{"formula": "Cs8Sb2Se", "sg": "Immm, #71", "xc": "HSE06", "calculated VBM–CBM gap [eV]": 1.1}
{"formula": "Cu3GeSe2S2", "sg": "Fmm2, #42", "xc": "r2SCAN", "electronic density of states at the Fermi level N(E_F) [per eV per atom]": 0.56}
{"formula": "Sr3IrO5", "sg": "C2/c", "xc": "r2SCAN", "maximum local magnetic moment [Bohr magnetons]": 0.49, "volume magnetization μ_0M [T]": 0.00, "energy by which FM order is favored over the best competing order [meV per magnetic atom]": -5}
{"formula": "Cmcm Nb2B3(010) on Pnma CuSbS2(001)", "xc": "r2SCAN+rVV10", "shortest interatomic distance across the interface [Å]": 2.40, "dipole potential step across the interface [eV]": 0.03}
{"formula": "Ge replacing Ga or In at the interface of In0.25Ga0.75As grown on GaAs(001)", "case": "at a coverage of 1.56 × 10¹⁴ atoms cm⁻²", "xc": "HSE06", "ΔE_seg (GaAs bulk → interface) [eV]": -0.04, "ΔE_seg (In0.25Ga0.75As bulk → interface) [eV]": 0.03, "partitioning energy (bulk In0.25Ga0.75As minus bulk GaAs) [eV]": -0.06}
{"formula": "Pd2Cu2Zn7", "sg": "Imm2, #44", "xc": "r2SCAN", "Pd 4d partial density of states at the Fermi level per eV per Pd atom": 0.14, "Cu 3d partial density of states at the Fermi level per eV per Cu atom": 0.072, "Zn 3d partial density of states at the Fermi level per eV per Zn atom": 0.006}
{"formula": "CoIrSb2", "sg": "P-3m1", "xc": "r2SCAN", "absorptive part of the interband relative permittivity at 0.5 eV": 80, "absorptive part of the interband relative permittivity at 0.75 eV": 47, "absorptive part of the interband relative permittivity at 1 eV": 30, "absorptive part of the interband relative permittivity at 1.25 eV": 24, "absorptive part of the interband relative permittivity at 1.5 eV": 19, "absorptive part of the interband relative permittivity at 2 eV": 14}
{"formula": "UO2", "sg": "Fm-3m", "experiment": "formation enthalpy -1084 kJ/mol (CaF2 type, 298 K)", "xc": "PBE", "heat of formation [eV per atom]": -3.2}
{"formula": "Nb2Si", "sg": "I4/mcm, #140", "xc": "r2SCAN", "ħω_p [eV]": 3.3, "square root of the mean-square Fermi velocity [×10⁶ m/s]": 0.34, "electronic density of states N(E_F) for both spin directions [per eV per atom]": 0.58, "dimensionless electron–phonon coupling (EPC) strength λ": 0.40, "electron-phonon coupling parameter for transport": 0.43, "phonon energy at which the cumulative transport electron-phonon coupling reaches half its total [meV]": 19}
{"formula": "Hf3VFe8", "sg": "R3m", "xc": "r2SCAN", "remark": "metallic, and in good metals electrons carry most of the heat", "B/G": 1.65, "longitudinal wave velocity [km/s]": 5.19, "transverse speed of sound [km/s]": 3.01, "average elastic wave velocity v_m [km/s]": 3.34, "Debye temperature θ_D [K]": 412, "lower limit of lattice thermal conductivity [W/m·K]": 1.1}
{"formula": "TiNiRh4Zn2", "sg": "P4/mmm, #123", "xc": "r2SCAN", "absorptive part of the interband relative permittivity at 3 eV": 22, "absorptive part of the interband relative permittivity at 5 eV": 7.1}
{"formula": "Y8PtSe4S3", "sg": "R-3m, #166", "xc": "HSE06", "calculated band-gap energy (incl. SOC) [eV]": 0.00}
{"formula": "K2Sn2S5", "sg": "C2/c", "xc": "r2SCAN+rVV10 shifted to the HSE06 gap", "static index of refraction (electronic only)": 2.32, "ion-clamped dielectric constant": 5.39, "optical constant n at 589 nm": 2.50, "optical birefringence (λ → ∞)": 0.139, "birefringence (λ = 589 nm)": 0.207, "optical absorption edge at 1 μm⁻¹ (direct transitions only) [eV]": 2.64}
{"formula": "Sr3PbSeS3", "sg": "P4/nmm, #129", "xc": "G0W0 from r2SCAN (with r2SCAN's spin-orbit coupling added)", "calculated E_g^dir (G0W0+SOC) [eV]": 1.28, "lowest direct bandgap relative to the fundamental bandgap (one-shot GW with spin-orbit interaction) [eV]": 0.00}
{"formula": "L10 MnGa", "case": "neutral Ga-site vacancy (VGa), Ga-rich growth conditions", "xc": "r2SCAN", "unrelaxed defect formation energy [eV]": 1.99}
{"formula": "Al17O21N3", "sg": "P1, #1", "case": "antisite N on the Al sublattice (NAl), Wyckoff position 1a (0.74, 0.37, 0.51)", "xc": "HSE06", "remark": "further charges may be stable", "(0/+) defect level above the top of the valence band [eV]": 0.90, "(0/+) defect level below the bottom of the conduction band [eV]": 4.96, "(−/0) defect level above the top of the valence band [eV]": 3.11, "(−/0) defect level below the bottom of the conduction band [eV]": 2.75, "(2−/−) defect level above the top of the valence band [eV]": 3.63, "(2−/−) defect level below the bottom of the conduction band [eV]": 2.24}
{"formula": "CsNaCuP", "sg": "P21/m", "xc": "r2SCAN", "G_VRH [GPa]": 10.16, "Hill-averaged Young's modulus [GPa]": 26.24, "Poisson's ratio (Hill)": 0.292, "speed of sound (longitudinal, polycrystalline) [km/s]": 3.084, "transverse sound velocity v_t of the polycrystalline aggregate [km/s]": 1.672, "Debye temperature from elastic constants [K]": 181.6}
{"formula": "Mg14GaSi", "sg": "Amm2, #38", "xc": "r2SCAN", "unscreened Drude plasma energy [eV]": 5.16, "lowest unscreened intraband plasma energy over electric-field directions [eV]": 4.78, "lowest plasmon excitation energy [eV]": 11.74, "plasmonic quality factor −ε_1/ε_2 at 633 nm": 2.0, "opaque-surface solar absorptance α_sol [%]": 13, "visible light transmission (VLT) through a 10 nm film [%]": 19}
{"formula": "Zr2V3Fe", "sg": "R-3m, #166", "xc": "r2SCAN", "electric field gradient V_zz at Zr [×10²¹ V/m²]": 2.78, "Zr quadrupolar asymmetry parameter η_Q": 0.00, "magnitude of the Zr quadrupole coupling constant [MHz]": 11.8, "highest-frequency Zr NQR line [MHz]": 3.55, "electric field gradient V_zz at V [×10²¹ V/m²]": -1.58, "V quadrupolar asymmetry parameter η_Q": 0.51}
{"formula": "Cs2NpSnTe4", "sg": "P2/m, #10", "xc": "r2SCAN+rVV10", "electron density-of-states effective mass [m_0]": 6.0, "effective conduction band density of states (300 K) [cm^-3]": 3.7e+20, "spacing of the two lowest conduction bands in the spin channel of the CBM [eV]": 0.02, "effective hole mass [m_0]": 0.96, "density-of-states mass m_d* for holes [m_0]": 1.2, "valence band effective density of states N_v at 300 K [cm^-3]": 3.5e+19}
{"formula": "LaIrSn5", "sg": "P4/mmm, #123", "xc": "r2SCAN", "L*": 83, "colour parameter a*": -3, "CIELAB yellow-blue coordinate b*": 0.00, "chroma (C*_ab)": 3}
{"formula": "Ag6SnF12", "sg": "R-3, #148", "xc": "HSE06", "calculated band gap in one spin channel [eV]": 3.38}
{"formula": "Y6FeSn2", "sg": "P-62m, #189", "xc": "r2SCAN with spin–orbit coupling", "spin magnetization [T]": 0.05}
{"formula": "C12H12CdCl2N2O2", "sg": "P-1", "case": "holes", "xc": "HSE06 with spin–orbit coupling", "(S²σ/τ)_max at T = 300 K [×10¹⁰ W/(m K² s)]": 5.1, "(S²σ/τ)_max at T = 600 K [×10¹⁰ W/(m K² s)]": 7.0, "(S²σ/τ)_max at T = 900 K [×10¹⁰ W/(m K² s)]": 7.5}